First-principles data

compound	space group	method	net moment [μB/formula unit]
BaAlSiH	#156	r2SCAN+rVV10	0.00